- benitoite-type TlGe3TaO9: r²SCAN field gradient Vzz (Ta) -5.41 ×10²¹ V/m², field gradient's asymmetry (Ta) 0.00, quadrupole coupling size (Ta) 415 MHz, highest NQR line (Ta) 88.9 MHz
- FeP3O9 (P-1, no. 2): r2SCAN+U field gradient Vzz (Fe) -5.81 ×10²¹ V/m², field gradient's asymmetry (Fe) 0.71
- rubidium thallium uranium chloride (Rb2TlUCl8) (P2/m, no. 10): r2SCAN+U field gradient Vzz (Rb) 5.19 ×10²¹ V/m², field gradient's asymmetry (Rb) 0.21, quadrupole coupling size (Rb) 16.7 MHz, highest NQR line (Rb) 8.43 MHz, field gradient Vzz (Tl) -30.9 ×10²¹ V/m², field gradient's asymmetry (Tl) 0.11
- barium palladium iridium oxide (Ba2PdIr3O12) (R-3m, no. 166): r²SCAN field gradient Vzz (Ba) 1.26 ×10²¹ V/m², field gradient's asymmetry (Ba) 0.38, quadrupole coupling size (Ba) 7.21 MHz, highest NQR line (Ba) 3.69 MHz
- Ti6Sb2P (P-62m, no. 189): r²SCAN field gradient Vzz (Sb) 3.99 ×10²¹ V/m², field gradient's asymmetry (Sb) 0.00, quadrupole coupling size (Sb) 52.3 MHz, highest NQR line (Sb) 15.7 MHz, field gradient Vzz (P) -2.09 ×10²¹ V/m², field gradient's asymmetry (P) 0.00
- Ti-Ni-Sn compound Ti2Ni2Sn (P4/mbm, no. 127): r²SCAN field gradient Vzz (Ti) 3.99 ×10²¹ V/m², field gradient's asymmetry (Ti) 0.50, quadrupole coupling size (Ti) 23.8 MHz, highest NQR line (Ti) 4.97 MHz, field gradient Vzz (Ni) -2.89 ×10²¹ V/m², field gradient's asymmetry (Ni) 0.01
- Li-Ba-Pt-Sn compound LiBaPt2Sn2 (P-3m1, no. 164): r²SCAN field gradient Vzz (Li) 0.04 ×10²¹ V/m², field gradient Vzz (Ba) -9.11 ×10²¹ V/m², field gradient's asymmetry (Ba) 0.00
- ScMgRu4Ga2 (P4/mmm): r²SCAN field gradient Vzz (Sc) -0.51 ×10²¹ V/m², field gradient's asymmetry (Sc) 0.00, quadrupole coupling size (Sc) 2.72 MHz, highest NQR line (Sc) 0.582 MHz, field gradient Vzz (Mg) 0.45 ×10²¹ V/m², field gradient's asymmetry (Mg) 0.00
- Ti4MnIr (P4/mmm): r²SCAN field gradient Vzz (Mn) 1.34 ×10²¹ V/m², field gradient's asymmetry (Mn) 0.00, quadrupole coupling size (Mn) 10.7 MHz, highest NQR line (Mn) 3.21 MHz
- rubidium vanadium chloride (RbVCl5) (Imm2, no. 44): r2SCAN+U+rVV10 field gradient Vzz (Rb) -2.73 ×10²¹ V/m², field gradient's asymmetry (Rb) 0.62, quadrupole coupling size (Rb) 8.83 MHz, highest NQR line (Rb) 4.69 MHz, field gradient Vzz (V) 9.44 ×10²¹ V/m², field gradient's asymmetry (V) 0.72
- Mg-Ag-Al compound Mg3Ag4Al (I4/mmm, no. 139): r²SCAN field gradient Vzz (Ag) 1.49 ×10²¹ V/m², field gradient's asymmetry (Ag) 0.93, field gradient Vzz (Al) 0.27 ×10²¹ V/m², field gradient's asymmetry (Al) 0.00, quadrupole coupling size (Al) 0.960 MHz, highest NQR line (Al) 0.288 MHz
- Rb2MnCl4F2 (I4/mmm): r2SCAN+U+rVV10 field gradient Vzz (F) 13.0 ×10²¹ V/m², field gradient's asymmetry (F) 0.00
- Mg-Mn-Ga compound MgMnGa2 (P4/mmm, no. 123): r²SCAN field gradient Vzz (Mg) 0.56 ×10²¹ V/m², field gradient's asymmetry (Mg) 0.00, quadrupole coupling size (Mg) 2.68 MHz, highest NQR line (Mg) 0.804 MHz, field gradient Vzz (Mn) 0.91 ×10²¹ V/m², field gradient's asymmetry (Mn) 0.00
- cesium cadmium gold telluride (CsCdAuTe2) (Cmme, no. 67): r2SCAN+rVV10 field gradient Vzz (Cs) 1.78 ×10²¹ V/m², field gradient's asymmetry (Cs) 0.38, quadrupole coupling size (Cs) 0.148 MHz, highest NQR line (Cs) 0.031 MHz, field gradient Vzz (Cd) 3.09 ×10²¹ V/m², field gradient's asymmetry (Cd) 0.79
- Mn-Co-Ni compound MnCo2Ni5 (Fmm2, no. 42): r²SCAN field gradient Vzz (Mn) -0.92 ×10²¹ V/m², field gradient's asymmetry (Mn) 0.05, quadrupole coupling size (Mn) 7.35 MHz, highest NQR line (Mn) 2.20 MHz, field gradient Vzz (Co) -2.34 ×10²¹ V/m², field gradient's asymmetry (Co) 0.10
- K8As2Te (Immm): r2SCAN+rVV10 field gradient Vzz (As) -4.04 ×10²¹ V/m², field gradient's asymmetry (As) 0.17, quadrupole coupling size (As) 30.4 MHz, highest NQR line (As) 15.2 MHz, field gradient Vzz (Te) 7.23 ×10²¹ V/m², field gradient's asymmetry (Te) 0.08